SrAg6Au6 [Immm] by r²SCAN => R(450 nm) 52 %, R(550 nm) 73 %, R(633 nm) 79 %, R(650 nm) 79 %
CuRu2MgY4 [R-3m] by r²SCAN => R(450 nm) 46 %, R(550 nm) 48 %, R(633 nm) 49 %, R(650 nm) 50 %